compound  space group  functional  result
Bi$_4$S$_9$Sb$_2$  #15  r2SCAN+rVV10  elastic constant C$_{46}$ -3.8 GPa
Co$_7$Ga$_3$  #12  DFT-r2SCAN  elastic constant C$_{44}$ 59.2 GPa; elastic constant C$_{55}$ 107 GPa; elastic constant C$_{66}$ 122 GPa; elastic constant C$_{15}$ 45.4 GPa; elastic constant C$_{25}$ -25.0 GPa; elastic constant C$_{35}$ -17.4 GPa
Y2CuSn6  Cmmm  DFT-r2SCAN  elastic constant C$_{11}$ 118 GPa; elastic constant C$_{12}$ 37.4 GPa; elastic constant C$_{13}$ 57.8 GPa; elastic constant C$_{22}$ 106 GPa; elastic constant C$_{23}$ 39.2 GPa; elastic constant C$_{33}$ 105 GPa
IrNiW  #44  DFT-r2SCAN  elastic constant C$_{44}$ 193 GPa; elastic constant C$_{55}$ 83.7 GPa; elastic constant C$_{66}$ 199 GPa